First-principles data

## MgCa2Se3 in Immm
LAK results
unit cell volume: 296.6 Å³
number of atoms in the cell: 12

## In3PAs2 in Imm2
PBE results
unit cell volume: 339.8 Å³
number of formula units Z: 2